First-principles data

We ran r2SCAN on AlZrSbO6 in P4_2nm, No. 102 and found that its Pugh ratio (K/G) is 1.89, its longitudinal wave speed cL is 8.11 km s⁻¹, its S-wave velocity VS is 4.52 km s⁻¹, its average sound velocity is 5.03 km s⁻¹, its characteristic Debye temperature Θ is 671 K and its amorphous limit of the lattice thermal conductivity is 1.9 W/m-K. We ran r²SCAN + SOC on LaWN3 in R3c, No. 161 (remark: The undoped crystal's own electrons and holes change the coefficient by 10 μV/K or more up to 10¹⁸ per cm³ at 900 K, and the second set's often at heavier doping and lower temperature too. Those values hang on the gap, and on giving electrons and holes the same relaxation time. r2SCAN usually makes a gap too narrow. HSE06 gives these bands a gap of 1.91 eV) and found that its Seebeck coefficient α at 900 K without doping is -183 μV/K. When HgInSb in C2/m, No. 12 is calculated with MN12-SX, the calculated E_gap is 0.0 eV. We ran r2SCAN on Rh3Pt5Zn4 in P4/mmm, No. 123 and found that its relative mass loss Δm/m0 for the first Zn removal step is 6.5 %. When PtCuZn6 in R-3m, No. 166 is calculated with r2SCAN, the reflectance at a wavelength of 450 nm is 59 %, the reflectance at a wavelength of 550 nm is 65 %, the reflectance at a wavelength of 633 nm is 63 % and the reflectance at a wavelength of 650 nm is 63 %. When mobile electrons in Bi4Te5Se in C2/m, No. 12 is calculated with HSE06 + SOC, the Seebeck coefficient S at T = 600 K and doping concentration 1e+18 cm⁻³ is -31 μV/K, the Seebeck coefficient S at T = 600 K and doping concentration 1e+19 cm⁻³ is -32 μV/K, the Seebeck coefficient S at T = 600 K and doping concentration 1e+20 cm⁻³ is -38 μV/K and the Seebeck coefficient S at T = 600 K and doping concentration 1e+21 cm⁻³ is -46 μV/K. When Sc4Ru2PtIn in R-3m, No. 166 is calculated with r2SCAN, the product of resistivity and electron mean free path along the least favourable axis is 24.3 ×10⁻¹⁶ Ω m². When ScNpO3 in Pnma, No. 62 is calculated with r2SCAN, the electron band mass is 6.00 m0. We ran r2SCAN on V7Ni in Im-3m, No. 229 and found that its ρ_calc is 6.71 g/cc. When Ru(0001) on a NbC(110) (rock salt type) substrate is calculated with r²SCAN+rVV10, the interfacial cleavage energy is 4.90 J/m², the work of adhesion (lesser of the work of separation and twice the metal surface energy) is 4.90 J/m², the θc is 59 deg and the interfacial separation is 2.00 angstrom. When Co2P2O7 in C2/m, No. 12 is calculated with PBEsol+DMFT, the largest screened d-shell local moment in the paramagnetic phase is 2.908 μB and the largest instantaneous d-shell magnetic moment is 2.924 μB. When Fe2Rh in Fd-3m, No. 227 is calculated with r2SCAN, the V/N is 13 Å^3/atom. We ran r²SCAN+U on RaSr3Mn4O12 in P-6m2, No. 187 and found that its energy above the ground-state hull is 41 meV per atom, its ρ_calc is 6.15 g/cc and its heat of formation with spin-orbit effects included is -2.494 eV atom⁻¹. We ran r²SCAN+rVV10 on MgGa2Te4 in I-4, No. 82 (300 K) and found that its frequency ω at which the normalized cumulative κL of 100 nm grains reaches 50% is 38 cm^-1 and its frequency ω at which the normalized cumulative κL of 100 nm grains reaches 90% is 76 cm^-1. When Y2Ir9B6 in P6/mmm, No. 191 is calculated with r2SCAN, the bulk modulus B0 is 257 GPa. When NdNiAl4(010) in Cmcm, No. 63 (outermost layer a half-occupied layer of Al, subsurface Al) is calculated with r2SCAN, the E_surf is 1.3 J/m². When AgCuF4 in C2/c is calculated with r2SCAN, the electron band mass is 2.00 m0. We ran r²SCAN+rVV10 with HSE06 band edges on the tetragonal NbP(101)/cubic GaSb(110) interface (remark: this method failed a lab check: a barrier's change between two metals on one substrate) and found that its electron Schottky barrier is 0.22 eV and its hole Schottky barrier is 0.39 eV. When gallium-site indium adjacent to gallium-site magnesium in wurtzite GaN is calculated with HSE06 (remark: a level of In_Ga–Mg_Ga(0) may be missing), the spin magnetic moment in the 0 charge state is 1 μB. We ran r2SCAN on MgHg2Te3 in P-3m1, No. 164 and found that its density of states within about 0.2 eV of the Fermi energy is 0.522 states/eV per atom. When La4Bi2O in I4/mmm is calculated with r²SCAN+rVV10, the Fermi-level density of states is 0.64 per eV per atom. We ran r2SCAN on Y2NiSi in P2_1/m, No. 11 and found that its L* (CIELAB colour) is 77, its a* (CIELAB colour) is -4, its CIE 1976 b* coordinate is 7 and its CIELAB chroma is 8. We ran r²SCAN with HSE06 band edges on bismuth-site tin in DyBi2O4I in P4/mmm, No. 123 (under the most favorable growth conditions for the defect) and found that its E_form at the VBM (q = +1) is 0.74 eV, its E_form at the VBM (q = 0) is 1.60 eV and its E_form at the VBM (q = -1) is 2.85 eV. When amorphous Nb0.48Hf0.3Ta0.14Ti0.08Ox is calculated with r²SCAN+rVV10 (remark: a learned potential made the glass), the κ_min (Cahill-Pohl, 300 K) is 0.80 W/m-K, the high-temperature minimum thermal conductivity (Cahill model) is 0.86 W/m-K, the longitudinal sound velocity is 4.15 km s⁻¹ and the shear wave speed is 2.38 km s⁻¹.